S (elemental sulfur) (P3$_2$21)
functional: r²SCAN+rVV10
conventional cell volume: 74.23 Å³
number of atoms in the cell: 3

Na$_2$AlF$_5$ (Cmcm)
functional: r2SCAN meta-GGA
conventional cell volume: 432.0 Å³
number of formula units Z: 4

YAuZnIn (F$\bar{4}$3m)
functional: SCAN+rVV10
conventional cell volume (Z = 4): 316.5 Å³
volume per atom: 19.78 Å³

ordered In$_{0.75}$Al$_{0.25}$As (Cm)
functional: PET-OMat-S+D3(BJ) (machine-learned potential)
conventional cell volume: 431.9 Å³
number of atoms in the cell: 16

Sr$_3$In$_2$(SeO$_3$)$_6$ (R$\bar{3}$c)
functional: r2SCAN meta-GGA
conventional cell volume (hexagonal axes): 2824 Å³
number of atoms in the cell: 174

Be$_2$GeO$_4$ (I$\bar{4}$2d)
functional: DFT (PBEsol)
conventional cell volume: 243.0 Å³
number of atoms in the cell: 28

Mn2OsPt (I4/mmm)
functional: DFT (PBE)
conventional cell volume (8 atoms): 108.6 Å³

LaYCrO$_6$ (C2)
functional: r2SCAN meta-GGA
conventional cell volume (36 atoms): 479.9 Å³
volume per atom: 13.33 Å³

AgAlSnTe4 (I-4)
functional: BEEF-vdW
conventional cell volume (14 atoms): 496.4 Å³

RaPbTeO$_6$ (P312)
functional: HSE06 hybrid DFT
conventional cell volume: 154.3 Å³
number of atoms in the cell: 9

Fr$_3$(HSeO$_4$)(SeO$_4$) (Cm)
functional: r2SCAN meta-GGA
conventional cell volume (Z = 2): 578.5 Å³

ThSi2-type YSi2 (I41/amd)
functional: DFT (PBEsol)
conventional cell volume (12 atoms): 224.5 Å³

As$_2$OS$_2$ (Cmc2$_1$)
functional: HSE06+D3(BJ)
conventional cell volume (Z = 4): 380.8 Å³

carlinite (dithallium sulfide)
functional: vdW-DF-cx
conventional cell volume (hexagonal axes): 2308 Å³
number of formula units Z: 27

Ru$_4$Al$_3$Si (Im$\bar{3}$m)
functional: DFT (PBEsol)
conventional cell volume: 205.9 Å³
number of atoms in the cell: 16
volume per atom: 12.87 Å³

NaNbO3 (Fddd)
functional: HSE06 hybrid DFT
conventional cell volume (Z = 16): 1055 Å³

Sn$_2$AsTe (R$\bar{3}$m)
functional: optB86b-vdW
conventional cell volume (hexagonal axes, 12 atoms): 331.7 Å³

α-nickel sulphide
functional: DFT (PBEsol)
conventional cell volume: 50.95 Å³
number of formula units Z: 2

PbNb6S16 (Amm2)
functional: SevenNet-l3i5 (machine-learned potential)
conventional cell volume (46 atoms): 1068 Å³

CaScGaH2 (I4mm)
functional: r2SCAN meta-GGA
conventional cell volume: 149.4 Å³
number of formula units Z: 2

zircon-type ScPO4 (I41/amd)
functional: PET-MAD-S 1.6 (machine-learned potential)
conventional cell volume (Z = 4): 252.1 Å³
volume per atom: 10.50 Å³

LiCrPO4 (Pnma)
functional: r²SCAN+U
conventional cell volume: 297.6 Å³
number of formula units Z: 4

NaLi$_2$AgSr$_2$S$_4$ (Cm)
functional: DFT (PBEsol)
conventional cell volume (20 atoms): 427.8 Å³

Sr$_6$CoRuSi (Cmcm)
functional: r2SCAN meta-GGA
conventional cell volume: 1447 Å³
number of atoms in the cell: 36

WMn (Pm$\bar{3}$m)
functional: DFT (PBE)
conventional cell volume (2 atoms): 27.10 Å³
volume per atom: 13.55 Å³

Pb$_4$Sn(CO$_3$)$_5$ (P1)
functional: r2SCAN meta-GGA
conventional cell volume: 329.2 Å³
number of formula units Z: 1

Co$_3$Ni$_2$Pd (P$\bar{3}$m1)
functional: SevenNet-l3i5 (machine-learned potential)
conventional cell volume (6 atoms): 70.25 Å³
volume per atom: 11.71 Å³

2H-TaS2 (P63/mmc)
functional: r²SCAN+rVV10
conventional cell volume: 118.2 Å³
number of atoms in the cell: 6

CdSnBiSb (Cm)
functional: HISS
conventional cell volume: 288.1 Å³
number of formula units Z: 2

ScZr$_3$Sn (P$\bar{1}$)
functional: r2SCAN meta-GGA
conventional cell volume: 229.2 Å³
number of atoms in the cell: 10

Zn$_2$Al (P$\bar{3}$m1)
functional: r2SCAN meta-GGA
conventional cell volume (3 atoms): 44.99 Å³

cubic spinel In$_5$AgS$_8$ (F$\bar{4}$3m)
functional: DFT-LDA
conventional cell volume: 1238 Å³
number of atoms in the cell: 56